crystal & space group & case & method & remark & result \\
\hline
LiGeSe$_2$ & P$\bar{1}$, No. 2 & H at an interstitial site ($\mathrm{H_{i}}$), in the growth regime where the defect forms most readily & r2SCAN with HSE06 band edges & further charges may be stable & formation energy in the +1 charge state with the Fermi level at the valence band maximum 0.18 eV; formation energy in the -1 charge state with the Fermi level at the valence band maximum 3.13 eV \\
wurtzite AlN & P63mc & Hf on Al's site, in the growth that favours it most & r2SCAN with HSE06 band edges & further charges may be stable & formation energy in the +1 charge state with the Fermi level at the valence band maximum -1.77 eV; formation energy in the -1 charge state with the Fermi level at the valence band maximum 9.02 eV; formation energy in the -2 charge state with the Fermi level at the valence band maximum 14.87 eV \\
CaAgScS$_3$ & P2$_1$/m, No. 11 & H at an interstitial site ($\mathrm{H_{i}}$), in the growth regime where the defect forms most readily & r2SCAN with HSE06 band edges & - & formation energy in the +1 charge state with the Fermi level at the valence band maximum 0.52 eV; formation energy in the 0 charge state with the Fermi level at the valence band maximum 2.04 eV; formation energy in the -1 charge state with the Fermi level at the valence band maximum 2.80 eV \\
GeSiS$_3$ & P2$_1$/c, No. 14 & S self-interstitial ($\mathrm{S_{i}}$), in the growth regime where the defect forms most readily & r2SCAN+rVV10 with HSE06 band edges & further charges may be stable & formation energy in the +2 charge state with the Fermi level at the valence band maximum 0.49 eV; formation energy in the +1 charge state with the Fermi level at the valence band maximum 1.34 eV; formation energy in the 0 charge state with the Fermi level at the valence band maximum 1.61 eV; formation energy in the -2 charge state with the Fermi level at the valence band maximum 4.10 eV \\
ordered CdTe$_{0.25}$Se$_{0.75}$ & Pmm2, No. 25 & Li substituting for Cd ($\mathrm{Li_{Cd}}$), 1b lattice site, (x, y, z) = (0, 0.5, 0.04), growth limit where this defect forms most easily & r2SCAN+rVV10 with HSE06 band edges & - & formation energy in the 0 charge state with the Fermi level at the valence band maximum 1.02 eV; formation energy in the -1 charge state with the Fermi level at the valence band maximum 1.07 eV \\
BaCaGa$_4$O$_8$ & Imm2, No. 44 & Li substituting for Ca ($\mathrm{Li_{Ca}}$), in the growth regime where the defect forms most readily & r2SCAN with HSE06 band edges & - & formation energy in the +1 charge state with the Fermi level at the valence band maximum 1.74 eV; formation energy in the 0 charge state with the Fermi level at the valence band maximum 2.94 eV; formation energy in the -1 charge state with the Fermi level at the valence band maximum 4.29 eV \\
tetragonal SrHfO$_3$ & I4/mcm, No. 140 & O self-interstitial ($\mathrm{O_{i}}$), in the growth regime where the defect forms most readily & r2SCAN with HSE06 band edges & further charges may be stable; The perfect crystal gains by a distortion that a defect or a carrier set off in another calculation, so it is probably unstable at 0 K, and these numbers are for the undistorted form & formation energy in the +2 charge state with the Fermi level at the valence band maximum 1.26 eV; formation energy in the 0 charge state with the Fermi level at the valence band maximum 2.08 eV; formation energy in the -1 charge state with the Fermi level at the valence band maximum 4.57 eV; formation energy in the -2 charge state with the Fermi level at the valence band maximum 7.05 eV \\
wurtz-kesterite Ag$_2$ZnSiS$_4$ & - & F substituting for S ($\mathrm{F_{S}}$), 2a (0.82, 0.34, 0.72), allowed μ$_i$ giving the lowest defect ΔH$_f$ & r2SCAN with HSE06 band edges & - & formation energy in the +1 charge state with the Fermi level at the valence band maximum -0.24 eV; formation energy in the 0 charge state with the Fermi level at the valence band maximum 2.45 eV; formation energy in the -1 charge state with the Fermi level at the valence band maximum 4.53 eV \\
Bi3In5S12 & C2/m & Sn on In's site, site 4i at 0.4 0 0.01, in the growth that favours it most & r2SCAN with HSE06 band edges & - & formation energy in the +1 charge state with the Fermi level at the valence band maximum -1.15 eV; formation energy in the -1 charge state with the Fermi level at the valence band maximum 2.04 eV \\
Mg$_2$Ge$_3$O$_8$ & C2/m, No. 12 & Li substituting for Mg ($\mathrm{Li_{Mg}}$), in the growth regime where the defect forms most readily & r2SCAN with HSE06 band edges & further charges may be stable & formation energy in the +1 charge state with the Fermi level at the valence band maximum 2.07 eV; formation energy in the 0 charge state with the Fermi level at the valence band maximum 1.60 eV; formation energy in the -1 charge state with the Fermi level at the valence band maximum 3.26 eV \\
zinc-blende Ge$_{0.5}$Si$_{0.5}$ & F$\bar{4}$3m, No. 216 & Zn at an interstitial site ($\mathrm{Zn_{i}}$), in the growth regime where the defect forms most readily & r2SCAN with HSE06 band edges & further charges may be stable & formation energy in the 0 charge state with the Fermi level at the valence band maximum 2.54 eV \\
zinc-blende AlP & - & H at an interstitial site ($\mathrm{H_{i}}$), in the growth regime where the defect forms most readily & r2SCAN with HSE06 band edges & - & formation energy in the +1 charge state with the Fermi level at the valence band maximum 0.78 eV; formation energy in the -1 charge state with the Fermi level at the valence band maximum 3.61 eV \\
alpha-NaFeO2-type SrHfN$_2$ & - & Mn substituting for Hf ($\mathrm{Mn_{Hf}}$), in the growth regime where the defect forms most readily & r2SCAN with HSE06 band edges & further charges may be stable & formation energy in the 0 charge state with the Fermi level at the valence band maximum 1.91 eV; formation energy in the -1 charge state with the Fermi level at the valence band maximum 3.08 eV \\
Y$_2$Se$_3$ & Fddd, No. 70 & Hf substituting for Y ($\mathrm{Hf_{Y}}$), 16g site at (0.12, 0.12, 0.04), under growth conditions most favorable to the defect & r2SCAN+rVV10 with HSE06 band edges & - & formation energy in the +1 charge state with the Fermi level at the valence band maximum -1.55 eV; formation energy in the 0 charge state with the Fermi level at the valence band maximum 0.50 eV \\
SnTa$_2$O$_6$ & C2/c, No. 15 & Ta self-interstitial ($\mathrm{Ta_{i}}$), in the growth regime where the defect forms most readily & r2SCAN with HSE06 band edges & - & formation energy in the +5 charge state with the Fermi level at the valence band maximum -3.99 eV; formation energy in the +4 charge state with the Fermi level at the valence band maximum -2.20 eV; formation energy in the +2 charge state with the Fermi level at the valence band maximum 2.34 eV; formation energy in the +1 charge state with the Fermi level at the valence band maximum 4.57 eV; formation energy in the 0 charge state with the Fermi level at the valence band maximum 6.95 eV \\
cubic BaF2 & Fm-3m & Nd on Ba's site, in the growth that favours it most & r2SCAN with HSE06 band edges & further charges may be stable & formation energy in the +1 charge state with the Fermi level at the valence band maximum -7.23 eV; formation energy in the -1 charge state with the Fermi level at the valence band maximum 9.32 eV; formation energy in the -2 charge state with the Fermi level at the valence band maximum 17.86 eV; formation energy in the -3 charge state with the Fermi level at the valence band maximum 27.30 eV \\
BaSr$_3$Ti$_4$O$_{12}$ & I4mm, No. 107 & Ti vacancy defect ($\mathrm{Vac_{Ti}}$), in the growth regime where the defect forms most readily & r2SCAN with HSE06 band edges & further charges may be stable; By its imaginary polar vibration the perfect crystal would distort at 0 K, and these numbers are for the undistorted form & formation energy in the +2 charge state with the Fermi level at the valence band maximum 3.38 eV; formation energy in the +1 charge state with the Fermi level at the valence band maximum 4.03 eV; formation energy in the 0 charge state with the Fermi level at the valence band maximum 5.12 eV; formation energy in the -1 charge state with the Fermi level at the valence band maximum 6.26 eV; formation energy in the -2 charge state with the Fermi level at the valence band maximum 7.94 eV; formation energy in the -4 charge state with the Fermi level at the valence band maximum 9.34 eV \\
OsTe2 & Pnnm & Sb on Te's site, in the growth that favours it most & r2SCAN with HSE06 band edges & further charges may be stable & formation energy in the -1 charge state with the Fermi level at the valence band maximum 0.70 eV \\
CaCu$_2$O$_4$ & I4$_1$/a, No. 88 & O vacancy defect ($\mathrm{Vac_{O}}$), reservoirs: phases into which the host would decompose & r2SCAN with HSE06 band edges & further charges may be stable & formation energy in the +2 charge state with the Fermi level at the valence band maximum -1.16 eV; formation energy in the +1 charge state with the Fermi level at the valence band maximum -0.44 eV; formation energy in the 0 charge state with the Fermi level at the valence band maximum 1.32 eV \\
MgSeO$_4$ & Pnma, No. 62 & C substituting for O ($\mathrm{C_{O}}$), Wyckoff 8d, x = 0.12, y = 0.05, z = 0.33, at equilibrium with the competing phases the host would decompose into & r2SCAN with HSE06 band edges & further charges may be stable & formation energy in the +3 charge state with the Fermi level at the valence band maximum 0.32 eV; formation energy in the +2 charge state with the Fermi level at the valence band maximum 0.09 eV; formation energy in the +1 charge state with the Fermi level at the valence band maximum 2.59 eV; formation energy in the 0 charge state with the Fermi level at the valence band maximum 7.05 eV; formation energy in the -1 charge state with the Fermi level at the valence band maximum 11.70 eV; formation energy in the -2 charge state with the Fermi level at the valence band maximum 15.90 eV \\
stannite-type Cu$_2$ZnGeSe$_4$ & - & Li substituting for Zn ($\mathrm{Li_{Zn}}$), in the growth regime where the defect forms most readily & r2SCAN with HSE06 band edges & - & formation energy in the 0 charge state with the Fermi level at the valence band maximum 0.53 eV; formation energy in the -1 charge state with the Fermi level at the valence band maximum 0.57 eV \\
MgCdTe2 & R3m & Cd vacancy, in the growth that favours it most & r2SCAN+rVV10 with HSE06 band edges & further charges may be stable & formation energy in the +2 charge state with the Fermi level at the valence band maximum 1.66 eV; formation energy in the 0 charge state with the Fermi level at the valence band maximum 2.27 eV; formation energy in the -1 charge state with the Fermi level at the valence band maximum 2.45 eV; formation energy in the -2 charge state with the Fermi level at the valence band maximum 3.60 eV \\
C$_{22}$H$_{24}$N$_4$O$_4$Zn & P$\bar{1}$, No. 2 & H vacancy defect ($\mathrm{Vac_{H}}$), Wyckoff 2i, x = 0.35, y = 0.5, z = 0.93, at equilibrium with the decomposition phases & r2SCAN+rVV10 with HSE06 band edges & - & formation energy in the +1 charge state with the Fermi level at the valence band maximum -0.42 eV; formation energy in the 0 charge state with the Fermi level at the valence band maximum 1.51 eV; formation energy in the -1 charge state with the Fermi level at the valence band maximum 4.14 eV \\
3R-MoSeS & R3m, No. 160 & Cr substituting for Mo ($\mathrm{Cr_{Mo}}$), in the growth regime where the defect forms most readily & r2SCAN+rVV10 with HSE06 band edges & - & formation energy in the 0 charge state with the Fermi level at the valence band maximum 0.92 eV; formation energy in the -1 charge state with the Fermi level at the valence band maximum 1.73 eV; formation energy in the -2 charge state with the Fermi level at the valence band maximum 3.03 eV; formation energy in the -3 charge state with the Fermi level at the valence band maximum 4.80 eV \\